Computed values

Compound & Space group & Theory & Remark & Result \\
\hline
Ga7P6Sb & R3m & DFT (PBEsol) & - & cell volume (hexagonal axes, 42 atoms) 890.4 Å³; volume per atom 21.20 Å³ \\
sodium vanadium oxide (NaV$_3$O$_7$) & C2, monoclinic & r2SCAN+U & - & cell volume (Z = 2) 278.1 Å³; volume per atom 12.64 Å³ \\
Cl$_5$CrLi$_2$O & Cm, monoclinic & PET-OMat-S (machine-learned potential) & - & cell volume (18 atoms) 416.5 Å³; volume per atom 23.14 Å³ \\
intermetallic NbAu & Cmme, orthorhombic & PET-OMAD-S (machine-learned potential) & - & cell volume 137.3 Å³; number of atoms in the cell 8 \\
thallium gadolinium oxide (TlGd$_9$O$_{14}$) & R3m, rhombohedral & r2SCAN meta-GGA & - & cell volume (hexagonal axes) 1084 Å³; number of atoms in the cell 72 \\
As$_2$O$_2$Se$_3$Sr$_2$ & C2/m, monoclinic & DFT (PBEsol) & - & cell volume (Z = 2) 385.9 Å³; volume per atom 21.44 Å³ \\
Ba$_2$MnO$_6$S & P4/mmm, tetragonal & r2SCAN+rVV10 & not the ground state & cell volume (Z = 1) 123.1 Å³ \\
lead indium oxide (PbIn$_2$O$_5$) & Cmcm, orthorhombic & r2SCAN meta-GGA & - & cell volume (Z = 4) 479.0 Å³ \\
GeSn$_2$Te$_4$ & C2/m, monoclinic & DFT (PBEsol) & - & cell volume 422.0 Å³; number of formula units Z 2; volume per atom 30.14 Å³ \\
β-O$_7$P$_2$Zn$_2$ & C2/m, monoclinic & PET-MAD-S 1.6 (machine-learned potential) & - & cell volume (Z = 2) 236.1 Å³ \\
tin telluride (Sn$_2$Te) & P6$_3$/mmc, hexagonal & PET-OMat-S (machine-learned potential) & - & cell volume (6 atoms) 187.3 Å³; volume per atom 31.22 Å³ \\
Zr3Si3N8 & P-6 & DFT (PBEsol) & - & cell volume (Z = 1) 189.3 Å³; volume per atom 13.52 Å³ \\